Experiment gives As2S3 (phase not stated) a smallest direct gap of 2.9 eV (single crystal, optical absorption and reflectivity).
Task: estimate the AM05 result for orpiment (As2S3) (space group P21/c) (remark: it relaxed far from the starting structure).
Answer: calculated smallest valence-to-conduction band separation at the same k-point 2.41 eV

Q: What does r²SCAN give for Ba$_{2}$Ga$_{7}$Ge (space group P$\bar{4}$m2, no. 115)?
A: The plasma frequency is 5.02 eV, the rms Fermi velocity ⟨v_F²⟩^(1/2) is 9.35 ×10⁵ m/s, the interconnect figure of merit ρλ is 19.4 ×10⁻¹⁶ Ω m², the lowest Drude plasma frequency is 2.11 eV, the largest intraband plasma frequency is 5.96 eV and the resistivity–mean free path product along the best axis is 14.0 ×10⁻¹⁶ Ω m².

Task: estimate the r²SCAN result for CuMnCrSe$_{4}$ (space group Imma, no. 74).
Answer: copper site moment -0.16 μB, manganese site moment 3.59 μB and chromium site moment 2.87 μB

Q: What does r2SCAN+rVV10 give for SrFeC(0 0 1) surface (space group P4/nmm, no. 129)?
A: The E$_{surf}$ is 0.67 J m-2.

Q: What does MS2 give for S incorporated on the N sublattice (S$_\text{N}$) (next to 6 W) in W$_{2}$MoN$_{3}$ (space group P$\bar{6}$m2, no. 187) (1 in 12)?
A: The density of states N(E) averaged over approximately E$_{F}$ ± 0.4 eV is 0.520 states/eV per atom.

Task: estimate the HSE result for LaNiZnSi (space group R3m, no. 160) (on the lattice of LaNiZnAl).
Answer: calculated energy band gap 0.00 eV

Q: What does r²SCAN give for SrMg$_{3}$In$_{4}$ (space group P4/mmm, no. 123)?
A: The In 5s electron count per atom (filled states) is 1.6, the mean energy of the filled indium 5s states measured from the Fermi level is -5.20 eV, the In 5p electron count per atom (filled states) is 2.7 and the mean energy of the filled indium 5p states measured from the Fermi level is -2.44 eV.

Q: What does r2SCAN+rVV10 give for K$_{2}$PbSnSb$_{2}$ (space group P3m1, no. 156)?
A: The K 3p electron count per atom (filled states) is 6.0, the occupied K 3p band centre relative to the VBM is -15.48 eV, the Pb 6s electron count per atom (filled states) is 1.9, the occupied Pb 6s band centre relative to the VBM is -8.73 eV, the Pb 6p electron count per atom (filled states) is 2.3 and the occupied Pb 6p band centre relative to the VBM is -2.94 eV.

Q: What does r²SCAN give for Y$_{3}$Co$_{2}$ (space group Pnnm, no. 58)?
A: The Y 4d electron count per atom (filled states) is 2.1, the mean energy of the filled yttrium 4d states measured from the Fermi level is -1.60 eV, the Co 3d electron count per atom (filled states) is 7.9 and the mean energy of the filled cobalt 3d states measured from the Fermi level is -2.03 eV.

Task: estimate the GGA-PBEsol result for cubic double perovskite Sr$_{2}$AlNbO$_{6}$.
Answer: mean clamped-ion dielectric constant 4.639, directionally averaged long-wavelength refractive index 2.154 and n$_{e}$ − n$_{o}$ 0.000

Task: estimate the r²SCAN result for Ga3BN4 (space group Cm).
Answer: energy separation between the two highest valence bands 0.13 eV

Q: What does HSE give for Sr$_{2}$Ni$_{3}$F$_{10}$ (space group C2/m, no. 12)?
A: The calculated energy band gap is 6.27 eV.

Task: estimate the GGA-PBEsol result for ordered Mg$_{0.75}$Hg$_{0.25}$S (space group P$\bar{4}$3m, no. 215).
Answer: lowest optical phonon frequency at Γ (imaginary shown as negative) 53.88 cm^-1, mean clamped-ion dielectric constant 5.132, directionally averaged long-wavelength refractive index 2.265 and n$_{e}$ − n$_{o}$ 0.000

Q: What does r2SCAN with HSE06 band edges give for a S monovacancy (V$_\text{S}$) in Ag$_{2}$HgSiS$_{4}$ (space group Pmn2$_{1}$, no. 31) (site 2a at 0 0.39 0.87) (remark: further charges may be stable)?
A: The (2+/0) defect level above the top of the valence band is 0.53 eV and the (2+/0) defect level below the bottom of the conduction band is 1.13 eV.

Q: What does HSE give for interstitial Al in Dy2O3 (space group Ia-3)?
A: The luminescence band width at 300 K for capture of a hole by the defect with charge +2 is 0.62 eV.

Task: estimate the r2SCAN+rVV10 result for TlSnS$_{3}$ (space group P$\bar{1}$, no. 2).
Answer: S 3p electron count per atom (filled states) 4.5 and occupied S 3p band centre relative to the VBM -2.49 eV